formula & space group & system & theory & remark & result \\
\hline
YMnCrO5 & P21/c & - & hybrid DFT (HSE06) & - & maximum absolute site-projected moment within Mn spheres 3.26 Bohr magnetons; maximum absolute site-projected moment within Cr spheres 1.78 Bohr magnetons \\
La5Sn3Br & P63/mcm & - & DFT (r2SCAN) & - & elastic tensor component C$_{11}$ 111 GPa; elastic tensor component C$_{12}$ 38.5 GPa; elastic tensor component C$_{13}$ 32.8 GPa; elastic tensor component C$_{33}$ 71.3 GPa; elastic tensor component C$_{44}$ 32.2 GPa \\
Cs$_2$Sc$_2$HfS$_6$ & C2/m, no. 12 & - & r²SCAN + SOC & - & valence-band spin splitting 0.00 meV; valence-band linear Rashba/Dresselhaus spin-splitting coefficient 0.00 eV Å; spin splitting of the conduction band 0.00 meV; linear spin-splitting coefficient of the conduction band 0.00 eV Å \\
SrY$_2$S$_4$ & Cmcm, no. 63 & n-type conduction & HSE06 + SOC & - & Seebeck coefficient at 300 K and a carrier concentration of 1e+18 cm⁻³ -435 uV/K; Seebeck coefficient at 300 K and a carrier concentration of 1e+19 cm⁻³ -242 uV/K; Seebeck coefficient at 300 K and a carrier concentration of 1e+20 cm⁻³ -85 uV/K; Seebeck coefficient at 300 K and a carrier concentration of 1e+21 cm⁻³ -19 uV/K \\
NbCoNiCu & Pmmm, no. 47 & - & hybrid DFT (HSE06) & without LO-TO splitting & top zone-centre optical mode 254 cm-1 \\
Sc4Pd2AgAu & R-3m & - & DFT (r2SCAN) & - & Au 5d PDOS per atom integrated over occupied states 9.6; Au 5d-band center vs. E$_F$ (occupied states) -5.49 eV \\
MnRu$_5$Ir$_6$ & Cmmm, no. 65 & - & DFT (r2SCAN) & - & density of states at the Fermi level with spin-orbit coupling 0.89 per eV per atom; spin-orbit-corrected cohesive energy E$_{coh}$ 6.09 eV atom⁻¹ \\
Li$_4$Zn(NH$_2$)$_6$ & C222$_1$, no. 20 & - & r²SCAN shifted to the HSE06 gap & - & n(0) 1.62; high-frequency relative permittivity 2.62; refractive index at 589 nm 1.64; birefringence Δn at long wavelengths 0.043; birefringence at a wavelength of 589 nm 0.052; V-number 40 \\
Hg$_3$TeS$_2$ & Cc, no. 9 & - & r²SCAN+rVV10 & - & bandgap calculated with spin–orbit coupling (SOC) 0.00 eV \\
tau-phase Tm$_2$Ni$_{21}$B$_6$ & - & - & DFT (r2SCAN) & - & elastic tensor component C$_{11}$ 330 GPa; elastic tensor component C$_{12}$ 168 GPa; elastic tensor component C$_{44}$ 91.4 GPa \\
ScVO2Br2 & Pmm2 & - & r²SCAN + SOC & - & vanadium orbital moment m$_{orb}$ for S ∥ a -0.029 Bohr magnetons; V orbital moment for magnetization along the b axis -0.026 Bohr magnetons \\
SrGaGe & P6$_3$/mmc, no. 194 & - & DFT (r2SCAN) & - & average Bader charge of Sr 1.35 e; average Bader charge of Ga -0.32 e; average Bader charge of Ge -1.03 e \\
RbCaSbI6 & P312 & +1.5% biaxial strain in the (0001) plane & SG4 & without LO-TO splitting & top zone-centre optical mode 184 cm-1 \\
fluorite CaF$_2$ & - & pair made of a native F interstitial and substitutional Y on the Ca site (F$_\text{i}$–Y$_\text{Ca}$) & hybrid DFT (HSE06) & the host may rearrange around Y_Ca–F_i(-1) & pair binding energy ((Y$_\text{Ca}$-F$_\text{i}$)[−1] from Y$_\text{Ca}$[0] + F$_\text{i}$[−1], > 0 is attractive) 0.38 eV \\
Sn$_2$Se$_3$ & R$\bar{3}$m, no. 166 & two-dimensional crystal, 1L nanosheet & rVV10 & - & energy of cleavage 0.46 J m-2 \\
Hf3Ta3FeGa2 & P-62m & - & DFT (r2SCAN) & - & total magnetic moment per atom 0.00 μ_B/atom \\
RbGaO$_2$ & I$\bar{4}$2d, no. 122 & - & DFT (r2SCAN) & - & volume 16.2 Å³ per atom \\
HfTi2AlB & P4/mmm & on the lattice of HfTi2InB & DFT-LDA & - & density of electronic states g(E) within roughly 0.2 eV on either side of the Fermi level 0.630 states/eV per atom \\
K2SnTe5 & I4/mcm & (211) surface & DFT (r2SCAN) & - & surface formation energy 0.28 J m-2 \\
Pnnm FeP2(101) on C2/m Al2O3(100) & - & - & r²SCAN+rVV10 with HSE06 band edges & - & hole barrier from FeP$_2$ into Al$_2$O$_3$ 2.74 eV; electron barrier from Al$_2$O$_3$ into FeP$_2$ -2.29 eV \\
Pb$_2$ZrTiO$_6$ & I4mm, no. 107 & - & DD-RSH-CAM with spin-orbit coupling & - & calculated lowest direct band-to-band transition energy minus band gap in DD-RSH-CAM 0.53 eV \\
SnGe2SiTe8 & P-4 & - & DFT (r2SCAN) & doubtful & static ε$_r$ 11.7 \\
PtCrTe4 & P2/m & - & r²SCAN+rVV10 & metallic, and in good metals electrons carry most of the heat & Pugh's ratio B/G 2.34; speed of longitudinal sound waves 3.00 km s⁻¹; speed of sound (transverse waves) 1.57 km s⁻¹; average elastic wave velocity v$_m$ 1.75 km s⁻¹; Debye temperature 177 K; κ$_L$,min 0.39 W/m-K \\
Ho$_2$Si$_4$CN$_6$ & P2$_1$/c, no. 14 & - & DFT (r2SCAN) & - & elastic tensor component C$_{46}$ 1.4 GPa \\
Ag$_2$TeSe$_2$ & C2/m, no. 12 & - & r²SCAN+rVV10 & - & electric field gradient (EFG) V$_{zz}$ at silver nuclei -6.40 ×10²¹ V/m²; η of the EFG at Ag 0.47; electric field gradient (EFG) V$_{zz}$ at tellurium nuclei -109 ×10²¹ V/m²; η of the EFG at Te 0.04; electric field gradient (EFG) V$_{zz}$ at selenium nuclei -17.6 ×10²¹ V/m²; η of the EFG at Se 0.39 \\
CuTi$_2$BSe$_2$ & P3m1, no. 156 & spin-orbit: if heavy & r²SCAN with the coupling to phonons & - & Sommerfeld constant from r2SCAN with any spin-orbit coupling correction included 5.21 mJ/(mol K²) \\
EuHBr & P4/nmm, no. 129 & - & DFT (r2SCAN) & - & average Bader charge of Eu 1.49 e; average Bader charge of H -0.70 e; average Bader charge of Br -0.78 e \\
SrGa2Bi & P21/m & - & r²SCAN+rVV10 & metallic, and in good metals electrons carry most of the heat & Pugh's ratio B/G 2.30; speed of longitudinal sound waves 3.03 km s⁻¹; speed of sound (transverse waves) 1.59 km s⁻¹; average elastic wave velocity v$_m$ 1.78 km s⁻¹; Debye temperature 178 K; κ$_L$,min 0.39 W/m-K \\
LaNi$_4$Cu & P$\bar{6}$m2, no. 187 & - & DFT (r2SCAN) & - & normalized volume derivative of the magnetic moment, (V/M)(dM/dV) 2.28; bulk modulus B 140 GPa \\
LiMg$_3$Zn & Cmcm, no. 63 & - & DFT (r2SCAN) & - & imaginary part of the dielectric constant due to interband transitions at 3 eV 6.8; imaginary part of the dielectric constant due to interband transitions at 5 eV 1.1 \\
CsNpVCl$_6$ & P312, no. 149 & - & r²SCAN+U & - & calculated band gap 2.71 eV \\
CuMnS$_2$ & Cm, no. 8 & - & DFT (r2SCAN) & - & maximum ρλ over the transport axes 383 ×10⁻¹⁶ Ω m² \\